Computed values

IrCuIn4 in I4/mcm
functional: r2SCAN meta-GGA
lightness (L*): 78
a* (CIELAB colour): 7
color parameter b*: 7
CIELAB chroma C*: 9

BaMgAg2 in Pmmn
functional: r2SCAN meta-GGA
lightness (L*): 86
a* (CIELAB colour): 1
color parameter b*: 5
CIELAB chroma C*: 5

RuZn7 in Fm-3m
functional: r2SCAN meta-GGA
lightness (L*): 82
a* (CIELAB colour): -4
color parameter b*: 2
CIELAB chroma C*: 5

YZnAl4 in Cmcm
functional: r2SCAN meta-GGA
lightness (L*): 85
a* (CIELAB colour): 0.00
color parameter b*: -1
CIELAB chroma C*: 1

Sn$_2$In$_3$Ag$_4$ in C2/m
functional: r2SCAN meta-GGA
lightness (L*): 89
a* (CIELAB colour): 1
color parameter b*: 0.00
CIELAB chroma C*: 1

V2B3 in Cmcm
functional: r2SCAN meta-GGA
lightness (L*): 77
a* (CIELAB colour): 1
color parameter b*: 1
CIELAB chroma C*: 1

AuSr$_2$Ge$_2$Si in Fmmm
functional: r2SCAN meta-GGA
lightness (L*): 72
a* (CIELAB colour): -3
color parameter b*: -2
CIELAB chroma C*: 3

PtCaSb in Pnma
functional: r2SCAN meta-GGA
lightness (L*): 67
a* (CIELAB colour): -1
color parameter b*: -3
CIELAB chroma C*: 4